tetragonal ordered Ta1.8Nb0.2O5 [I-4, #82] by r²SCAN -> formation energy relative to the convex hull 0.0 meV atom⁻¹, cohesive energy (E_coh) 7.33 eV atom⁻¹, ρ 7.35 g cm⁻³, formation energy per atom including spin-orbit coupling -3.068 eV atom⁻¹